DFT results

Ba(C2H2O4)(C2O4)·2H2O (space group C2/c), electrons
functional: HSE06+SOC
remark: The electrons are so heavy that they may hop rather than move in bands, which the calculation assumes
Seebeck coefficient α for a doping density of 1e+18/cm³ at 900 K: -793 μV/K
Seebeck coefficient α for a doping density of 1e+19/cm³ at 900 K: -595 μV/K
Seebeck coefficient α for a doping density of 1e+20/cm³ at 900 K: -396 μV/K
Seebeck coefficient α for a doping density of 1e+21/cm³ at 900 K: -190 μV/K

Cu₂NpRa₂Se₅ (space group C2/m)
functional: r2SCAN+rVV10
effective mass of electrons: 6.80 m_e

B20 OsSi
functional: BLYP
formation energy: -0.16 eV per atom
experiment: formation enthalpy -65.2 kJ/mol (298 K)

Pb2Sn3S8 (space group C2/m)
functional: r2SCAN+rVV10
formation energy: -0.51 eV per atom

GaAl4P5 (space group I-4), +1% biaxial strain in the (110) plane, other dimensions held
functional: DFT (PBEsol)
energy relative to the unstrained structure: 2.541 meV/atom
⟨σ∥⟩ (tension positive): 1.956 GPa

Li2ErYSe4 (space group P2/m)
functional: r2SCAN shifted to the HSE06 gap
refractive index along a* (λ = 589 nm): 2.53
index of refraction for b-polarized light (589 nm): 2.67
refractive index n in the crystallographic c direction at λ = 589 nm: 2.67

Fr2K2OI2 (space group I4/mmm)
functional: hybrid DFT (HSE06)
calculated direct band gap: 2.330 eV

Ag₃LiO₂ (space group Ibam)
functional: evGW0
calculated VBM–CBM gap: 1.95 eV

MgCdSSe (space group P3m1), +3% biaxial strain in the (0001) plane, other dimensions held
functional: TASK
calculated VBM–CBM gap: 2.75 eV

Te (space group R3̄), T = 300 K
functional: r2SCAN+rVV10
a-axis lattice thermal conductivity: 1.5 W/m-K
b-axis lattice thermal conductivity: 1.5 W/m-K
κL,c: 0.64 W/m-K
experiment: Te (P3121): thermal conductivity 2 W/(m K) (single crystal, in the basal plane), thermal conductivity 3.5 W/(m K) (along c)

Ag₃S₄Ta (space group P4̄3m)
functional: DD-r2SCANH with spin-orbit coupling
calculated VBM–CBM gap: 3.46 eV

SrSiP2 (space group I-42d)
functional: r2SCAN shifted to the HSE06 gap
n(0): 2.89
ion-clamped dielectric constant: 8.37
RI at 589 nm: 3.21
static electronic birefringence: 0.248
Δn at 589 nm: 0.292
direct optical absorption onset E_onset at 1 μm⁻¹: 2.69 eV

Al₆Hf₄NbW (space group C2/m)
functional: hybrid DFT (HSE06)
formation energy: -0.30 eV per atom

Al₂Ca₅Sb₆ (space group Pbam), p-type carriers
functional: HSE06+SOC
Seebeck coefficient α for a doping density of 1e+18/cm³ at 300 K: 517 μV/K
Seebeck coefficient α for a doping density of 1e+19/cm³ at 300 K: 321 μV/K
Seebeck coefficient α for a doping density of 1e+20/cm³ at 300 K: 140 μV/K

Cu2CdGe5S12 (space group I-4)
functional: DFT (r2SCAN)
formation energy: -0.42 eV per atom

CdCu₂SiTe₄ (space group Ama2)
functional: DFT (PBEsol)
average volume per atom: 27.4 Å³ per atom

C₄RhSc₃ (space group C2/m), (001) face
functional: DFT (r2SCAN)
E_surf: 1.76 J/m²

C₂Nb₂Zr (space group Immm), (100) face, t_film = 8.1 Å
functional: BEEF-vdW
workfunction: 3.66 eV

La2PbAt2 (space group P-3m1)
functional: r2SCAN+rVV10 shifted to the HSE06 gap
n(0): 3.55
ion-clamped dielectric constant: 12.6
RI at 589 nm: 2.57
static electronic birefringence: 0.738
Δn at 589 nm: 1.042
direct optical absorption onset E_onset at 1 μm⁻¹: 0.70 eV

P63/mmc Sr(10-11) on P63/mmc SrAgP(10-10), fit 2
functional: r2SCAN+rVV10
remark: this method failed a lab check: work of separation
interface separation energy: 1.26 J/m²

MoO₆Sr₃ (space group R3̄)
functional: DFT (r2SCAN)
ion-clamped dielectric constant: 3.85
ionic dielectric constant ε_ion: 10.9
refractive index (RI): 1.96
birefringence: 0.048
optical reflectivity at photon energies below Eg: 0.106
electronic polarisability: 18.5 Å³ per formula unit

C₆H₄N₂O₇ (space group P2₁)
functional: r2SCAN+rVV10
formation energy: -0.42 eV per atom

Sc4Te4Se (space group C2/m)
functional: the bands' velocities (r2SCAN, with PBEsol's spin-orbit correction)
plasma energy ħω_p calculated with r2SCAN, including any SOC shift: 2.75 eV

I₄La (space group P1̄)
functional: r2SCAN+rVV10
smallest iodine–iodine separation d_min: 2.86 Å
nearest-neighbour bond length d(La–I): 3.14 Å

AlHf₃N₅ (space group C2/m)
functional: PET-MAD, harmonic, on a structure that the potential relaxed and DFT didn't
wavenumber of the lowest-lying q = 0 optical phonon computed with an ML potential (negative for an unstable mode): 63 cm-1
maximum phonon frequency at Γ from a machine-learned interatomic potential (no NAC): 843 cm-1
lowest phonon frequency at cell-doubling wavevectors from a machine-learning potential (negative if imaginary): 37 cm-1
most negative phonon frequency (MLIP, 0 if no imaginary modes): 0 cm-1
MLIP maximum phonon frequency: 848 cm-1
average phonon frequency from a machine-learning interatomic potential: 395 cm-1

Pd2Cu3 (space group C2/m)
functional: DFT (r2SCAN)
remark: metallic, and in good metals electrons carry most of the heat
electronic part of the thermal conductivity at 300 K derived from the electrical resistivity via the W–F law: 260 W/m-K
ratio of bulk to shear moduli (K/G): 3.48
speed of longitudinal sound waves: 4.78 km/s
vt: 2.18 km/s
mean sound velocity vm: 2.46 km/s
Debye temperature TD: 312 K
lower limit of lattice thermal conductivity: 0.92 W/m-K

BiSbTe₃ (space group R3m)
functional: HSE06+SOC
hole effective mass along the heaviest direction: 0.26 m_e
mh* (DOS): 0.31 m_e
valence-band effective DOS at 300 K: 4.3e+18 per cm³
experiment: BiSbTe3 (R-3m): hole mass 0.14 m_e (single crystal, cyclotron mass, field normal to sample surface, p-type metallic sample, Shubnikov-de Haas oscillations)

CoInS₂ (space group R3̄m)
functional: mBEEF
average volume per atom: 18.5 Å³ per atom

B₂VW₂ (space group P4/mbm)
functional: DFT (r2SCAN)
shear modulus μ: 228 GPa
Young's modulus of elasticity: 558 GPa
Poisson's ratio ν: 0.22
density: 13.5 g/cm^3
bulk modulus of elasticity: 334 GPa
AU: 0.05

Chevrel-phase Mo₆S₈Yb, (112̄0) face
functional: DFT (r2SCAN)
remark: on (11−20), C next to Mo, H to S
r2SCAN final-state (FS) energy of CH₄ split into neighbouring adsorbates: 1.11 eV

CoPd₂Ti₃ (space group P4/mmm), neutral vacant Co site (VCo), 24 atoms per supercell
functional: PBEsol+DMFT
highest long-lived on-site d-electron moment in the paramagnetic (PM) phase: 0.352 μ_B
largest unscreened (instantaneous) d-shell local moment: 1.692 μ_B

LaMgGa (space group P-62m)
functional: DFT (r2SCAN)
absolute value of the nuclear quadrupole coupling constant of magnesium: 2.21 MHz
highest NQR transition frequency for Mg: 0.652 MHz